CaFe2Ga2C (P4/mmm) / DFT-r2SCAN / bare conduction-electron plasma energy Ep: 2.56 eV / position of the lowest plasmon resonance: 15.31 eV / fraction of incident sunlight absorbed by an opaque specimen: 47 % / visible light transmission (VLT) through a 10 nm film: 30 % / avg. Im ε_inter for λ from 800 to 2500 nm: 33
LaMg2Ni2 (C2/m) / DFT-r2SCAN / bare conduction-electron plasma energy Ep: 4.00 eV / lowest bare plasma energy over all polarisations: 3.50 eV / position of the lowest plasmon resonance: 11.16 eV / Q_LSP (−ε′/ε″) at 633 nm: 0.33 / fraction of incident sunlight absorbed by an opaque specimen: 38 % / visible light transmission (VLT) through a 10 nm film: 27 %
TaNi3Ga2 (P4/mmm) / PET-OMat-S (machine-learned potential) / arithmetic mean of the Voigt and Reuss shear moduli: 49.61 GPa / modulus of elasticity (Hill average): 135.6 GPa / elastic tensor component C11: 197.4 GPa / elastic tensor component C12: 155.4 GPa / elastic tensor component C13: 157.4 GPa / elastic tensor component C33: 191.5 GPa
La4Ga3Si5 (Cm) / r2SCAN+SOC / electronic density of states near the Fermi level (within about 0.4 eV): 0.414 states/eV per atom
ScCuAl2 (Cmcm) / DFT-r2SCAN / mean Bader charge on scandium atoms: 1.47 e / mean Bader charge on copper atoms: -2.66 e / mean Bader charge on aluminum atoms: 0.59 e
CsEuCr2O8 (P-3m1) / DFT-r2SCAN / conduction-band density-of-states effective mass: 6.7 m₀ / Nc at room temperature: 4.3e+20 cm^-3 / E(next same-spin CB) − E(lowest CB): 2.00 eV / energy separation to the opposite-spin conduction band minimum: 2.08 eV / effective mass (holes): 14 m₀ / hole density-of-states effective mass: 12 m₀
Mg2ZnSeS2 (Cmc21), at 300 K / DFT-r2SCAN / intragranular κ_lat along the a axis (grain size 100 nm): 4.4 W/mK / single-grain lattice thermal conductivity κl (b axis, 100 nm grain): 5.0 W/mK / lattice thermal conductivity κL of an individual 100 nm crystallite along the c axis: 7.0 W/mK
Sc3InS6 (R3), free holes / HSE06+SOC / thermoelectric power (TEP) at 600 K with doping of 1e+18 per cubic centimetre: 642 μV K⁻¹ / thermoelectric power (TEP) at 600 K with doping of 1e+19 per cubic centimetre: 445 μV K⁻¹ / thermoelectric power (TEP) at 600 K with doping of 1e+20 per cubic centimetre: 264 μV K⁻¹ / thermoelectric power (TEP) at 600 K with doping of 1e+21 per cubic centimetre: 129 μV K⁻¹
MnP-type platinum monogermanide, (100) biaxial strain, ε = +0.75% / HSE12s+SOC / electronic density of states near the Fermi level (within about 0.2 eV): 0.202 states/eV per atom / strain energy per atom: 1.352 meV per atom / direction-averaged in-plane stress σip (positive for tension): 1.800 GPa
Cs2CuCl7 (I4/mmm) / r2SCAN+rVV10 shifted to the HSE06 gap / refractive index perpendicular to the c axis at 589 nm: 2.82 / c-axis refractive index at 589 nm: 2.43
monoclinic Cu2SiS3(010) with an orthorhombic NiSi(111) overlayer / r2SCAN+rVV10 / shortest distance across the interface: 2.13 angstrom / interface dipole potential: -0.81 eV
α-NaFeO2-type potassium bismuth disulfide, vacant K site, in the growth regime where the defect forms most readily / r2SCAN+rVV10 with HSE06 band edges / formation energy ΔEf with the Fermi level at the center of the bandgap: 0.31 eV
Hf3CoN (Cmcm) / DFT-r2SCAN / Curie point Tc: 257 K / TMF: 359 K / asymptotic Curie temperature: 359 K / bandwidth of spin-wave excitations: 376 meV
Cs2GeBr4ClI (I4mm) / DFT-HSE06 / E_form: -1.26 eV atom⁻¹
BaCu2Ge3O9·H2O (Cmcm) / r2SCAN+U / magnetisation μ0M: 0.11 T
C12H30N4O4 (P-1) / r2SCAN+rVV10 / bulk/shear modulus ratio: 2.65 / vl: 4.57 km/s / transverse speed of sound: 2.29 km/s / Debye sound velocity vD: 2.57 km/s / characteristic Debye temperature Θ: 389 K / minimal lattice thermal conductivity (k_min): 1.3 W/mK
Ca3AlN (Pm-3m) / DFT-r2SCAN / interband contribution to ε2 at 0.5 eV: 15 / interband contribution to ε2 at 0.75 eV: 6.7 / interband contribution to ε2 at 1 eV: 4.9 / interband contribution to ε2 at 1.25 eV: 4.3 / interband contribution to ε2 at 1.5 eV: 6.0 / interband contribution to ε2 at 2 eV: 5.3
Sc2Si2Se (P-6m2), spin-orbit: if heavy / DFT-r2SCAN / line resistivity at 8 nm linewidth and 300 K (square cross-section, r2SCAN with any spin-orbit coupling correction): 24.3 μΩ-cm
NiPtF6 (R-3) / r2SCAN+U / C11: 79.2 GPa / C12: 14.0 GPa / C13: 44.0 GPa / C33: 102 GPa / C44: 51.6 GPa / C14: -22.4 GPa
CaRh3Ge7 (R-3c) / DFT-r2SCAN / real part of the dielectric function at 633 nm: 7.7 / Im(ε) at 633 nm: 23
ordered Sc0.25Al0.75N (Amm2) / an independent-particle absorption spectrum (r2SCAN, shifted to HSE06's gap) / calculated optical absorption edge minus bandgap: 0.64 eV / double refraction for 589 nm light: 0.024 / RI at 589 nm: 2.22
Rb2Co2RhS4 (Fmmm) / DFT-r2SCAN / E_above_hull: 8 meV per atom / atomisation energy per atom: 3.97 eV atom⁻¹ / theoretical density: 4.22 g/cc
C16H24Cl4CuN2 (C2) / r2SCAN+rVV10 / me*: 32.00 m₀
Y2AuGa7 (P4mm) / DFT-r2SCAN / interband contribution to ε2 at 3 eV: 19 / interband contribution to ε2 at 5 eV: 7.2
Ca2PdCu3As4 (P-4m2) / DFT-r2SCAN / small-sphere absorption in water over the 400–700 nm range: 21 μm²/μm³ / small-sphere absorption in water over the 700–1350 nm range: 7.8 μm²/μm³
CoFeAlS4 (P4122) / r2SCAN shifted to the HSE06 gap / refractive index perpendicular to the c axis at 589 nm: 3.84 / c-axis refractive index at 589 nm: 3.58
Sr4AgSn3 (Pmm2) / DFT-r2SCAN / C44: 15.5 GPa / C55: 19.9 GPa / C66: 25.7 GPa
IrPt2Al3 (P4/mmm) / DFT-r2SCAN / unscreened plasma frequency: 5.97 eV / square root of the mean-square Fermi velocity: 7.86 ×10⁵ m/s / product of electrical resistivity ρ and carrier mean free path λ: 12.2 ×10⁻¹⁶ Ω m² / ωp,min: 4.88 eV / largest principal value of ωp: 7.69 eV / ρ × λ (best axis): 9.37 ×10⁻¹⁶ Ω m²
Y2PtTe (R-3m) / r2SCAN+rVV10 / L* (CIELAB colour): 57 / a* coordinate in CIELAB color space: 13 / b* (CIELAB color): -8 / C*: 16
Ta2VMoGa2 (P-4m2) / PET-OMat-S (machine-learned potential) (remark: doubtful: the cell is unstable against strain in DFT) / elastic tensor component C11: 210.5 GPa / elastic tensor component C12: 224.6 GPa / elastic tensor component C13: 107.0 GPa / elastic tensor component C33: 332.0 GPa / elastic tensor component C44: 72.57 GPa
Ho2PoS2 (Immm) / DFT-HSE06 (remark: 4f levels left out) / calculated minimum direct band gap: 2.47 eV / calculated Eg (with SOC): 1.81 eV
Pd6Zn5Al (Immm) / DFT-r2SCAN / L* (CIELAB colour): 79 / a* coordinate in CIELAB color space: 4 / b* (CIELAB color): 10 / C*: 11